Computed values

compound	space group	functional	result
MgZnSnO4	Imma	SevenNet-0 (machine-learned potential)	volume of the conventional unit cell 341.0 Å³; number of atoms in the cell 28; volume per atom 12.18 Å³
Sr8ScAl3Ru4O24	Pm-3m	r2SCAN	volume of the conventional unit cell 469.6 Å³; number of formula units Z 1
YSc2InN4	Cm	PBEsol	volume of the conventional unit cell 197.4 Å³; number of formula units Z 2
Na2Al2TeS3	C2	r2SCAN	volume of the conventional unit cell 399.2 Å³; number of atoms in the cell 16